TaCeBa2O6 (space group C2/m)
functional: r2SCAN+U
opposite-spin valence band edge below the VBM: 3.09 eV
CBM offset between the two spin channels: 0.08 eV

C30H30CoF6N6O2 (space group P-1)
functional: r2SCAN+rVV10
opposite-spin valence band edge below the VBM: 0.33 eV
CBM offset between the two spin channels: 0.53 eV

NpMg3Cs2F12 (space group R-3m)
functional: r2SCAN+U
opposite-spin valence band edge below the VBM: 1.06 eV
CBM offset between the two spin channels: 0.34 eV

Cr8Mn3NiS16 (space group R3m)
functional: DFT-r2SCAN
opposite-spin valence band edge below the VBM: 0.42 eV
CBM offset between the two spin channels: 0.78 eV

Ti2KBr6 (space group C2/m)
functional: r2SCAN+U+rVV10
opposite-spin valence band edge below the VBM: 2.07 eV
CBM offset between the two spin channels: 1.70 eV